DFT results

rhombohedral Ca3SiO5 (space group R3m) / r2SCAN / powder SHG coefficient: 0.29 pm/V / d_max for E(2ω) ∥ E(ω): 0.39 pm/V / Miller δ: 0.032 pm/V
Co2Pd3Pt3 (space group Fmmm) / PBEsol (remark: not the ground state) / atomic volume: 13.9 Å³/atom
Ti3Pd4Ag (space group Pmma), Li incorporated on the Pd sublattice (Li_Pd) (site 2 of 2), 1 out of 16 / r2SCAN / near-Fermi-level density of states (DOS, window half-width ≈ 0.4 eV): 0.705 states/eV per atom / spin polarisation in the vicinity of the Fermi level: 17.04 % / M_tot per cell: 7.024 Bohr magnetons / largest local spin magnetic moment μ_spin: 0.839 Bohr magnetons
glassy As39Ge6Se47Si8 / a learned potential / dens.: 4.027 g/cc / number density: 33.249 atoms/nm³ / mean coordination number ⟨r⟩: 2.679